{"compound": "C4H6I2N2Zn", "space_group": "Cmcm", "system": "at 8 GPa", "method": "HSE06+D3(BJ)", "remark": "doubtful", "directionally averaged hole effective mass (harmonic mean) [m0]": 0.561}